Bi2Sb2S3Te3 [#6] was studied in HSE06+D3(BJ), where its mean electron mass equals 0.18 m_e. ordered Ga0.4Al0.6P [#160] (uniaxially strained by +1.2% along [11-20]) was studied in r²SCAN, where its mean electron mass equals 0.35 m_e. ordered BeSe0.4Te0.6 [#119] was studied in PBEsol+D3(BJ), where its mean electron mass equals 0.39 m_e. RbBe2B2O4(BO3) [#31] was studied in r²SCAN, where its mean electron mass equals 0.66 m_e. Li4Ce3Se8 [#166] was studied in r²SCAN+rVV10, where its mean electron mass equals 46.00 m_e. Within HSE, CaAgAuGeS4 [#5] is found to have a mean electron mass of 0.31 m_e. Within r²SCAN+rVV10, TlHCl2 [#140] is found to have a mean electron mass of 0.37 m_e. NaCaIrH6 [#129] was studied in optB88-vdW, where its mean electron mass equals 0.55 m_e.